Y₂NbRu₂ intermetallic [Immm, #71] | DFT (r2SCAN) | ε″ (interband, 3 eV) 18 | ε″ (interband, 5 eV) 7.8
TaNb₄Mo intermetallic [Cmmm, #65], uniaxial [100] strain of +1% | DFT (PBEsol) (remark: without LO-TO splitting) | maximum zone-center phonon frequency (no LO-TO splitting) 233 cm^-1
Ti₂Ru₃Sb₂ (titanium ruthenium antimonide) [R3m, #160], T = 600 K | DFT (r2SCAN) | heat-carrier mean free path (median) 23 nm | median v_g (heat carriers) 2.9 km s⁻¹ | median lifetime of heat-carrying phonons 7.2 ps
Hf₃Ni₄Ge₄ (hafnium nickel germanide) [Immm, #71], neutral hafnium-site vacancy (V_Hf), Wyckoff 2a, (x, y, z) = (0, 0, 0), Hf-rich chemical potentials | DFT (r2SCAN) | defect formation enthalpy ΔH_f 2.3 eV
TlPSe₂S [Immm, #71] | r2SCAN+rVV10 | splitting of the top two valence bands 0.11 eV
Mo₂V₂C₃ (molybdenum vanadium carbide) [R3m, #160], 4 GPa | DFT (r2SCAN) | relative volume change -1.321 %
NaAg3Cl6 [Cmmm] | r2SCAN+rVV10 | real relative permittivity (n² − k²) at 633 nm 3.0 | ε″(633 nm) 1.6
Cd₃HgSe₄ (cadmium mercury selenide) [R3m, #160] | Stillinger-Weber (force field) | lowest q = 0 optical phonon frequency ν_opt (minus sign if imaginary) 40.78 cm^-1
Nb3Cr3C [Fd-3m], at 300 K | DFT (r2SCAN) (remark: metallic, and in good metals electrons carry most of the heat; the lattice part leaves out scattering by electrons, so may be too high) | lattice component of thermal conductivity (κ_l) 16 W m⁻¹ K⁻¹ | κ_lat without phonon-isotope scattering 17 W m⁻¹ K⁻¹ | κ_lat (grain size 100 nm) 7.9 W m⁻¹ K⁻¹ | lattice contribution to the thermal diffusivity 6.1 mm²/s | volumetric specific heat at constant volume 2.61 MJ/(m³ K) | specific-heat-weighted anharmonic phonon linewidth in percent of frequency 0.19
Y5Cu4Au [P4/mmm] | DFT (r2SCAN) | colour parameter L* 68 | color coordinate a* 6 | yellowness (b*) 8 | C* (CIELAB color) 10
BaHgGeS₄ [Ama2, #40] | r2SCAN+rVV10 | calculated band gap 2.3 eV
Ho₂Fe₃Al intermetallic [R3̄m, #166], (101̄7) face | DFT (r2SCAN) | surface energy 1.6 J m⁻²
Mo₆Mn₆P₇ (molybdenum manganese phosphide) [P6̄, #174] | DFT (r2SCAN) | largest sphere-integrated spin magnetic moment 3.63 μ_B
tetragonal SrZrO₃, holes | r2SCAN with spin–orbit coupling | Seebeck coefficient (1e+18 cm⁻³ doping, 600 K) 845 μV K⁻¹ | Seebeck coefficient (1e+19 cm⁻³ doping, 600 K) 647 μV K⁻¹ | Seebeck coefficient (1e+20 cm⁻³ doping, 600 K) 449 μV K⁻¹ | Seebeck coefficient (1e+21 cm⁻³ doping, 600 K) 256 μV K⁻¹
Ba3InRhO6 [R-3c] | DFT (r2SCAN) | size of the In NMR quadrupolar coupling C_Q 175 MHz | highest-frequency In NQR line 29.1 MHz | electric field gradient V_zz at Rh 2.98 ×10²¹ V/m² | (V_xx − V_yy)/V_zz at the Rh site 0.00 | electric field gradient V_zz at O -6.49 ×10²¹ V/m² | (V_xx − V_yy)/V_zz at the O site 0.89
Fe3TeO8 [P2] | r2SCAN+U | energy above the convex hull 71 meV atom⁻¹ | volumetric mass density 5.62 g/cm^3 | ΔH_f (incl. SOC) -1.407 eV/atom